With r2SCAN+rVV10, we obtain for CaSc4Se4I2 (P-3m1) a volume of the conventional unit cell (11 atoms) of 268.3 Å³.
With DFT (PBEsol), we obtain for KSnBi (P6_3mc) a volume of the conventional unit cell (Z = 2) of 226.6 Å³.
With PET-OMat-S (machine-learned potential), we obtain for Pb2Hf2ZrO8 (C2/m) a volume of the conventional unit cell (Z = 2) of 423.3 Å³.
Calculations on HfZr3Pb2As2 (P3m1) with optB86b-vdW yield a volume of the conventional unit cell of 180.5 Å³ and a number of atoms in the cell of 8.
Calculations on AcP3N6 (Ibam) with r2SCAN meta-GGA yield a volume of the conventional unit cell (40 atoms) of 578.4 Å³ and a volume per atom of 14.46 Å³.
With r2SCAN meta-GGA, we obtain for Ti2MnOs (Fm-3m) a volume of the conventional unit cell (16 atoms) of 225.9 Å³.
With BEEF-vdW, we obtain for WHfTe2S2 (Cm) a volume of the conventional unit cell (12 atoms) of 300.0 Å³ and a volume per atom of 25.00 Å³.
With rigid-ion Morse (force field), we obtain for TiSi3O8 (Cmmm) a volume of the conventional unit cell (24 atoms) of 212.6 Å³ and a volume per atom of 8.857 Å³.
Calculations on Gd16Si8O39 (P1) with r2SCAN meta-GGA yield a volume of the conventional unit cell (63 atoms) of 827.8 Å³.
With r2SCAN meta-GGA, we obtain for InAlSn2 (P4/mmm) a volume of the conventional unit cell of 98.66 Å³ and a number of formula units Z of 1.
Calculations on zinc-blende boron phosphide with MACE-MPA-0+D3(BJ) (machine-learned potential) yield a volume of the conventional unit cell of 90.13 Å³ and a number of formula units Z of 4.
With MACE-MPA-0 (machine-learned potential), we obtain for ScAlN2 (P4/mmm) a volume of the conventional unit cell of 40.95 Å³ and a number of formula units Z of 1.
Calculations on Cs2AgFeF6 (Fm-3m) with DFT (PBE) yield a volume of the conventional unit cell (40 atoms) of 731.2 Å³.
With rev-vdW-DF2, we obtain for ordered MoTe1.5Se0.5 (P3m1) a volume of the conventional unit cell of 144.4 Å³, a number of atoms in the cell of 6 and a volume per atom of 24.06 Å³.
With PET-OMAD-S (machine-learned potential), we obtain for NaMgAs (P4/nmm) a volume of the conventional unit cell (Z = 2) of 136.6 Å³ and a volume per atom of 22.77 Å³.
With r2SCAN meta-GGA, we obtain for Sr3Mg4Pt4 (Immm) a volume of the conventional unit cell (22 atoms) of 502.0 Å³.
With r2SCAN+D3(BJ), we obtain for YZnPS (R-3m) a volume of the conventional unit cell (hexagonal axes) of 518.1 Å³, a number of atoms in the cell of 24 and a volume per atom of 21.59 Å³.
With r2SCAN meta-GGA, we obtain for SnCaF4 (P4/mmm) a volume of the conventional unit cell of 89.56 Å³ and a number of formula units Z of 1.
Calculations on Cs2GeF2Br4 (I4/mmm) with DFT (PBEsol) yield a volume of the conventional unit cell of 566.5 Å³ and a number of atoms in the cell of 18.
With DFT (PBEsol), we obtain for Ca3YPt4Cd2 (C2) a volume of the conventional unit cell (Z = 2) of 431.3 Å³.
With DFT (PBE), we obtain for c-zirconium(IV) nitride (I-43d) a volume of the conventional unit cell (28 atoms) of 311.9 Å³ and a volume per atom of 11.14 Å³.
With rigid-ion Morse (force field), we obtain for Ba2ZrTiO6 (Fm-3m) a volume of the conventional unit cell (40 atoms) of 548.4 Å³.
With r2SCAN+rVV10, we obtain for K2Bi8Se13 (C2/m) a volume of the conventional unit cell of 1375 Å³ and a number of atoms in the cell of 46.
Calculations on BaV2O5(SeO3) (Pnma) with DFT-LDA yield a volume of the conventional unit cell of 628.3 Å³, a number of atoms in the cell of 48 and a volume per atom of 13.09 Å³.